Computed values

Ba3Zn9Ga2 (#71) was studied in r2SCAN, where its atomic volume equals 23.6 A^3/atom.